First-principles data

* Co$_{2}$InSb in P$\bar{6}$m2: DFT-PBE (remark: another spin order may be lower) total magnetic moment 1.64 μB per formula unit
* Ba$_{3}$SiS in Cmcm: r²SCAN+rVV10 total magnetic moment 0.00 μB per formula unit
* beta-LiAsSe$_{2}$: r²SCAN+rVV10 total magnetic moment 0.00 μB per formula unit
* ZrICl$_{2}$ in Cmcm: r²SCAN+rVV10 total magnetic moment 0.00 μB per formula unit
* BaKBO$_{3}$ in C2/m: r²SCAN+rVV10 total magnetic moment 0.00 μB per formula unit
* BeSiN2 in P-4m2: DFT-HSE06 total magnetic moment 0.00 μB per formula unit
* MoCo3 in Pmmn: MS0 (remark: another spin order may be lower) total magnetic moment 2.42 μB per formula unit
* AlCo$_{8}$Si$_{4}$ in R$\bar{3}$m: DFT-PBEsol total magnetic moment 6.24 μB per formula unit
* Sc4Co3Zn in P4/mmm: DFT-r2SCAN total magnetic moment 0.00 μB per formula unit
* H$_{2}$S in Fmm2: DFT-HSE06 total magnetic moment 0.00 μB per formula unit
* Ca2YRhO6 in P21/c: DFT-r2SCAN total magnetic moment 2.0 μB per formula unit
* Zn$_{5}$O$_{4}$S in P6$_{3}$/mmc: DFT-r2SCAN total magnetic moment 0.00 μB per formula unit
* NaTiO(AsO4) in Pna21: DFT-r2SCAN total magnetic moment 0.00 μB per formula unit
* PtLi$_{2}$Te in Cmcm: r²SCAN+rVV10 total magnetic moment 0.00 μB per formula unit
* Ga$_{5}$CoRh$_{4}$ in P4/mmm: DFT-PBEsol total magnetic moment 0.41 μB per formula unit
* Li$_{5}$NbSi$_{2}$O$_{9}$·H$_{2}$O in P1: DFT-r2SCAN total magnetic moment 0.00 μB per formula unit